DFT results

LDA predicts that CoSi in Pnma (under biaxial strain of +2.4% in the (001) plane, other dimensions fixed) has a DOS within ~0.2 eV of E<sub>F</sub> of 0.679 states/eV per atom. HSE12s predicts that MgNi2Al in P4/mmm (+1.5% uniaxial strain along [110]) has a DOS within ~0.2 eV of E<sub>F</sub> of 0.390 states/eV per atom, an average v<sub>F</sub> of 6.754 10⁵ m/s, a strain energy per atom of 1.604 meV/atom and a uniaxial stress σ (positive in tension) of 2.640 GPa. WC gives Ti<sub>2</sub>S in P6<sub>3</sub>/mmc (same cell size and shape as Hf<sub>2</sub>S) a DOS within ~0.2 eV of E<sub>F</sub> of 1.001 states/eV per atom. SCAN predicts that Ga<sub>2</sub>Sc<sub>6</sub>N in Fm-3m (-0.5% isotropic strain within the (001) plane) has a DOS within ~0.2 eV of E<sub>F</sub> of 0.893 states/eV per atom. r2SCAN+SOC predicts that NiAs-type CuSn in P6<sub>3</sub>/mmc (under biaxial strain of +2% in the (0001) plane, other dimensions fixed) has a DOS within ~0.2 eV of E<sub>F</sub> of 0.328 states/eV per atom, an average v<sub>F</sub> of 11.80 10⁵ m/s, a strain energy per atom of 9.398 meV/atom and an average of the two in-plane principal stresses (tension taken as positive) of 3.801 GPa. PBEsol predicts that Ti5Ir3Ga2 in P3m1 has a DOS within ~0.2 eV of E<sub>F</sub> of 1.050 states/eV per atom. LDA predicts that ordered Ba<sub>0.75</sub>Ca<sub>0.25</sub> in I4/mmm (same cell size and shape as Ba<sub>3</sub>Sr) has a DOS within ~0.2 eV of E<sub>F</sub> of 1.720 states/eV per atom and an average v<sub>F</sub> of 2.357 10⁵ m/s. PBEsol predicts that the (110) face of InZnZr<sub>2</sub> in P4/mmm (slab thickness = 8.6 Å) has a DOS within ~0.2 eV of E<sub>F</sub> of 0.981 states/eV per atom. WC predicts that PdPt<sub>2</sub>NiSi<sub>4</sub> in Pm (remark: doubtful: the average over energy may be far from the value at the Fermi level itself, and can even change the other way) has a DOS within ~0.2 eV of E<sub>F</sub> of 0.272 states/eV per atom. optPBE-vdW predicts that the (100) face of PdSr<sub>3</sub>Ba in I4mm (slab thickness = 12.1 Å) has a DOS within ~0.2 eV of E<sub>F</sub> of 0.694 states/eV per atom. HSEsol predicts that Pt2Te3 in R-3m has a DOS within ~0.2 eV of E<sub>F</sub> of 0.219 states/eV per atom. r2SCAN predicts that the (001) surface of V2MoO6 in P42/mnm (8.2 Å film) has a DOS within ~0.2 eV of E<sub>F</sub> of 0.542 states/eV per atom. PBEsol predicts that NbHfPb<sub>2</sub>O<sub>6</sub> in P4/mmm (remark: doubtful) has a DOS within ~0.2 eV of E<sub>F</sub> of 0.398 states/eV per atom. r2SCAN+SOC gives the (11-20) face of PtLuP in P-6m2 (slab thickness = 10.1 Å) a DOS within ~0.2 eV of E<sub>F</sub> of 0.306 states/eV per atom. vdW-DF-C09 gives CuAg<sub>3</sub>Se<sub>2</sub> in R32 a DOS within ~0.2 eV of E<sub>F</sub> of 0.056 states/eV per atom. rVV10+SOC gives MnLaSiN in P4/nmm a DOS within ~0.2 eV of E<sub>F</sub> of 0.419 states/eV per atom, a highest spin magnetic moment among all atomic sites of 1.417 μB and a largest magnitude of the atomic orbital moment μ<sub>L</sub> of 0.025 μB. r2SCAN+D3(BJ) predicts that ZnRu<sub>2</sub>Sc<sub>3</sub> in P4/mmm has a DOS within ~0.2 eV of E<sub>F</sub> of 0.598 states/eV per atom. SCAN predicts that CaRuAl2 in P4/mmm (on the lattice of CaRuGa2) has a DOS within ~0.2 eV of E<sub>F</sub> of 0.341 states/eV per atom and an average v<sub>F</sub> of 4.821 10⁵ m/s. HISS gives Ni<sub>2</sub>MgSi<sub>2</sub> in I4/mmm a DOS within ~0.2 eV of E<sub>F</sub> of 0.370 states/eV per atom. PBEsol gives the (001) face of Ni<sub>2</sub>Mo in I4/mmm (slab thickness = 10.7 Å) a DOS within ~0.2 eV of E<sub>F</sub> of 1.056 states/eV per atom. PBEsol gives Ga<sub>2</sub>AgRh<sub>4</sub>Fe in P4/mmm a DOS within ~0.2 eV of E<sub>F</sub> of 0.503 states/eV per atom, a spin polarisation near the Fermi level of -9.27 % and a highest spin magnetic moment among all atomic sites of 3.148 μB. r2SCAN predicts that AlNbSc<sub>2</sub>C in P4/mmm (same cell size and shape as Sc<sub>2</sub>ZrAlC) has a DOS within ~0.2 eV of E<sub>F</sub> of 0.536 states/eV per atom, a Drude ħω_p (rms average over x, y and z) of 3.742 eV, an ω<sub>p</sub> (basal plane) of 3.321 eV, an ω<sub>p</sub> ∥ c of 4.466 eV, a (ρλ)_avg over directions of 15.53 10⁻¹⁶ Ω m² and a basal-plane ρλ of 18.53 10⁻¹⁶ Ω m². BLYP predicts that In<sub>2</sub>AgAu in P3m1 (4 GPa) has a DOS within ~0.2 eV of E<sub>F</sub> of 0.340 states/eV per atom. BEEF-vdW gives Pt<sub>3</sub>S in Cmcm a DOS within ~0.2 eV of E<sub>F</sub> of 0.683 states/eV per atom. LDA predicts that ordered Mo<sub>0.5</sub>W<sub>0.5</sub>Ge<sub>2</sub> in Cmmm (6 GPa) has a DOS within ~0.2 eV of E<sub>F</sub> of 0.251 states/eV per atom. LDA+SOC gives B2 InPd ([111] axis strained by +2.25%, remaining dimensions unchanged) a DOS within ~0.2 eV of E<sub>F</sub> of 0.357 states/eV per atom, an average v<sub>F</sub> of 9.785 10⁵ m/s, a strain energy per atom of 5.437 meV/atom and a uniaxial stress σ (positive in tension) of 4.577 GPa. PBEsol+SOC gives Ni<sub>2</sub>FeTe<sub>4</sub> in C2/m (+1% isotropic strain within the (001) plane) a DOS within ~0.2 eV of E<sub>F</sub> of 0.842 states/eV per atom. HSE06 gives Lu4SnC2Sb in P-6m2 a DOS within ~0.2 eV of E<sub>F</sub> of 0.227 states/eV per atom, a Hill shear modulus of 62.67 GPa, an E<sub>Hill</sub> of 153.7 GPa, a C<sub>11</sub> of 173.3 GPa, a C<sub>12</sub> of 54.64 GPa and a C<sub>13</sub> of 47.53 GPa. HSE06 gives La<sub>4</sub>SbTe<sub>3</sub> in Cmmm a DOS within ~0.2 eV of E<sub>F</sub> of 0.445 states/eV per atom. HISS+SOC gives VZrSb in I4/mmm a DOS within ~0.2 eV of E<sub>F</sub> of 0.175 states/eV per atom. PBEsol predicts that rocksalt InAs (-3% uniaxial deformation along [110]) has a DOS within ~0.2 eV of E<sub>F</sub> of 0.543 states/eV per atom, an average v<sub>F</sub> of 8.446 10⁵ m/s and a uniaxial stress σ (positive in tension) of -2.303 GPa. optB86b-vdW gives Co<sub>5</sub>AlTa<sub>2</sub> in C222 (+2.4% uniaxial deformation along [100]) a DOS within ~0.2 eV of E<sub>F</sub> of 0.972 states/eV per atom, a spin polarisation near the Fermi level of -28.84 % and a highest spin magnetic moment among all atomic sites of 0.937 μB.